DFT results

Within DFT-r2SCAN, Au3P (Pmmn) is found to have a bare intraband plasma frequency ħω_p of 4.24 eV, a lowest principal unscreened plasma frequency of 3.31 eV, a lowest plasmon frequency of 11.19 eV, a −Re(ε)/Im(ε) at a wavelength of 633 nm of 0.15, a fraction of incident sunlight absorbed by an opaque specimen of 39 % and a T_lum (film thickness 10 nm) of 20 %.
Within DFT-r2SCAN, Y2Pd3AlSi4 (P-4m2, No. 115) is found to have a bare intraband plasma frequency ħω_p of 4.18 eV, a lowest principal unscreened plasma frequency of 2.69 eV, a lowest plasmon frequency of 16.44 eV, a fraction of incident sunlight absorbed by an opaque specimen of 47 %, a T_lum (film thickness 10 nm) of 26 % and a hyperbolic bandwidth of 0.00 eV.
LiPdAu2O4 (C2/m, No. 12) was studied in DFT-r2SCAN, where its bare intraband plasma frequency ħω_p equals 3.32 eV, its lowest principal unscreened plasma frequency equals 1.32 eV, its lowest plasmon frequency equals 7.98 eV, its fraction of incident sunlight absorbed by an opaque specimen equals 61 %, its T_lum (film thickness 10 nm) equals 41 % and its hyperbolic bandwidth equals 0.59 eV.
TiAl28 (I-43m, No. 217) was studied in DFT-r2SCAN, where its bare intraband plasma frequency ħω_p equals 4.93 eV, its lowest plasmon frequency equals 15.97 eV, its −Re(ε)/Im(ε) at a wavelength of 633 nm equals 1.6, its fraction of incident sunlight absorbed by an opaque specimen equals 12 %, its T_lum (film thickness 10 nm) equals 7 % and its ⟨ε2^inter⟩ (800–2500 nm) equals 153.
Within DFT-r2SCAN, BaMgPt2Si2 (P-3m1) is found to have a bare intraband plasma frequency ħω_p of 5.28 eV, a lowest principal unscreened plasma frequency of 1.11 eV, a lowest plasmon frequency of 12.89 eV, a −Re(ε)/Im(ε) at a wavelength of 633 nm of 0.28 and a fraction of incident sunlight absorbed by an opaque specimen of 42 %.
Within DFT-r2SCAN, SrPd3Si2 (Imma, No. 74) is found to have a bare intraband plasma frequency ħω_p of 3.50 eV, a lowest principal unscreened plasma frequency of 3.13 eV, a lowest plasmon frequency of 13.94 eV, a fraction of incident sunlight absorbed by an opaque specimen of 48 %, a T_lum (film thickness 10 nm) of 31 % and a hyperbolic bandwidth of 0.00 eV.
La2Rh3Si5 (Ibam, No. 72) was studied in DFT-r2SCAN, where its bare intraband plasma frequency ħω_p equals 2.60 eV, its lowest principal unscreened plasma frequency equals 2.17 eV, its lowest plasmon frequency equals 16.13 eV, its fraction of incident sunlight absorbed by an opaque specimen equals 48 %, its T_lum (film thickness 10 nm) equals 33 % and its hyperbolic bandwidth equals 0.00 eV.
Within DFT-r2SCAN, La3Ni4Cu2 (C2/m, No. 12) is found to have a bare intraband plasma frequency ħω_p of 3.10 eV, a lowest principal unscreened plasma frequency of 2.50 eV, a lowest plasmon frequency of 10.89 eV, a fraction of incident sunlight absorbed by an opaque specimen of 40 %, a T_lum (film thickness 10 nm) of 23 % and a hyperbolic bandwidth of 0.00 eV.
Within DFT-r2SCAN, ordered Hf0.5Ti0.5Pd2Al (P-6m2, No. 187) is found to have a bare intraband plasma frequency ħω_p of 4.10 eV, a lowest principal unscreened plasma frequency of 3.10 eV, a lowest plasmon frequency of 13.59 eV, a fraction of incident sunlight absorbed by an opaque specimen of 48 %, a T_lum (film thickness 10 nm) of 27 % and a hyperbolic bandwidth of 0.00 eV.
Within DFT-r2SCAN, La3Ru3Al (Cmcm) is found to have a bare intraband plasma frequency ħω_p of 3.08 eV, a lowest principal unscreened plasma frequency of 2.34 eV, a lowest plasmon frequency of 11.84 eV, a fraction of incident sunlight absorbed by an opaque specimen of 40 %, a T_lum (film thickness 10 nm) of 17 % and a hyperbolic bandwidth of 0.00 eV.
In6Ga3Sn (R32) was studied in DFT-r2SCAN, where its bare intraband plasma frequency ħω_p equals 6.57 eV, its lowest principal unscreened plasma frequency equals 5.79 eV, its lowest plasmon frequency equals 11.92 eV, its −Re(ε)/Im(ε) at a wavelength of 633 nm equals 1.5, its fraction of incident sunlight absorbed by an opaque specimen equals 16 % and its T_lum (film thickness 10 nm) equals 12 %.
Y2AlSiC (P21/m, No. 11) was studied in DFT-r2SCAN, where its bare intraband plasma frequency ħω_p equals 2.72 eV, its lowest principal unscreened plasma frequency equals 1.82 eV, its lowest plasmon frequency equals 15.21 eV, its fraction of incident sunlight absorbed by an opaque specimen equals 56 %, its T_lum (film thickness 10 nm) equals 30 % and its hyperbolic bandwidth equals 0.00 eV.
SnSb11 (P3m1, No. 156) was studied in r2SCAN+rVV10, where its bare intraband plasma frequency ħω_p equals 3.06 eV, its lowest principal unscreened plasma frequency equals 2.69 eV, its lowest plasmon frequency equals 15.34 eV, its −Re(ε)/Im(ε) at a wavelength of 633 nm equals 0.26, its fraction of incident sunlight absorbed by an opaque specimen equals 29 % and its T_lum (film thickness 10 nm) equals 8 %.
SmNi2P2 (I4/mmm, No. 139) was studied in DFT-r2SCAN, where its bare intraband plasma frequency ħω_p equals 4.42 eV, its lowest principal unscreened plasma frequency equals 4.17 eV, its lowest plasmon frequency equals 18.23 eV, its fraction of incident sunlight absorbed by an opaque specimen equals 48 %, its T_lum (film thickness 10 nm) equals 32 % and its hyperbolic bandwidth equals 0.00 eV.
Within DFT-r2SCAN, Mo6ZnSi (Pm-3, No. 200) is found to have a bare intraband plasma frequency ħω_p of 4.51 eV, a lowest plasmon frequency of 21.71 eV, a fraction of incident sunlight absorbed by an opaque specimen of 37 %, a T_lum (film thickness 10 nm) of 13 % and a ⟨ε2^inter⟩ (800–2500 nm) of 55.
Within DFT-r2SCAN, Ba2Mg3In5 (P-4m2, No. 115) is found to have a bare intraband plasma frequency ħω_p of 4.14 eV, a lowest principal unscreened plasma frequency of 2.79 eV, a lowest plasmon frequency of 10.20 eV, a −Re(ε)/Im(ε) at a wavelength of 633 nm of 0.20, a fraction of incident sunlight absorbed by an opaque specimen of 38 % and a T_lum (film thickness 10 nm) of 21 %.